Computed values

According to r²SCAN+rVV10, Ba$_{2}$Eu$_{2}$BiSbO (space group I4mm) has a magnetic moment of 13.98 μB per formula unit. According to r2SCAN, L21 LaAu$_{2}$In has a magnetic moment of 0.00 μB per formula unit. At the r2SCAN level, Zn$_{2}$MnN$_{3}$ (space group Cmc2$_{1}$) shows a magnetic moment of 0.00 μB per formula unit. According to r2SCAN, V$_{5}$O$_{9}$ (space group P$\bar{1}$) has a magnetic moment of 0.00 μB per formula unit. According to r2SCAN, NaCoC$_{4}$O$_{4}$ (space group P$\bar{4}$3m) has a magnetic moment of 0.00 μB per formula unit. At the r²SCAN+rVV10 level, RbZnCl$_{3}$ (space group Pnma) shows a magnetic moment of 0.00 μB per formula unit. According to r2SCAN, La$_{2}$Mo$_{3}$O$_{12}$ (space group C2/c) has a magnetic moment of 0.00 μB per formula unit. At the r²SCAN+rVV10 level, CsBi2CuS4 (space group Cmc21) shows a magnetic moment of 0.00 μB per formula unit. At the r²SCAN+rVV10 level, Cs$_{2}$AuP (space group Cmcm) shows a magnetic moment of 0.00 μB per formula unit. At the r²SCAN+U level, PbMn$_{2}$F$_{8}$ (space group I$\bar{4}$2m) shows a magnetic moment of 8.00 μB per formula unit. According to PBE, MnW (space group Pm$\bar{3}$m) (remark: doubtful) has a magnetic moment of 0.37 μB per formula unit. At the r²SCAN+rVV10 level, Rh$_{2}$I$_{5}$Cl (space group Cc) shows a magnetic moment of 0.00 μB per formula unit. At the r2SCAN level, KMnSi$_{2}$O$_{6}$ (space group C2/c) shows a magnetic moment of 4.0 μB per formula unit. At the r2SCAN level, Zn$_{5}$Te$_{4}$S (space group R3m) shows a magnetic moment of 0.00 μB per formula unit. At the r²SCAN+U level, YCu$_{3}$V$_{4}$O$_{12}$ (space group C2/m) shows a magnetic moment of 2.0 μB per formula unit. At the r²SCANh level, Mg$_{23}$Zn$_{8}$GeS$_{32}$ (space group P$\bar{4}$2m) shows a magnetic moment of 0.00 μB per formula unit. According to r²SCANh, Ca7(CN2)3F8 (space group C2/m) has a magnetic moment of 0.00 μB per formula unit. At the r²SCAN+U level, TlAcMn$_{2}$O$_{6}$ (space group Imm2) shows a magnetic moment of 7.6 μB per formula unit. At the PBEsol level, CuZnHgBO4 (space group I-4) shows a magnetic moment of 0.13 μB per formula unit. At the v2-sregTM level, V2Zn5Fe (space group C222) (remark: doubtful; another spin order may be lower) shows a magnetic moment of 0.95 μB per formula unit. According to LDA, Mn$_{2}$Co$_{2}$SiGe (space group P$\bar{6}$m2) (remark: another spin order may be lower) has a magnetic moment of 4.90 μB per formula unit. At the r2SCAN level, MgAg$_{2}$GePo$_{4}$ (space group I$\bar{4}$) shows a magnetic moment of 0.00 μB per formula unit. According to r2SCAN, Na6OTe2 (space group Fm-3m) has a magnetic moment of 0.00 μB per formula unit. According to r2SCAN, Na$_{3}$BN$_{2}$ (space group Immm) has a magnetic moment of 0.00 μB per formula unit.